AgCuTi2 intermetallic [P3m1], on the lattice of AgCuAl2
functional: DFT-PBEsol
ab-plane ρ × λ: 21.64 10⁻¹⁶ Ω m²
out-of-plane (c-axis) ρλ product: 22.88 10⁻¹⁶ Ω m²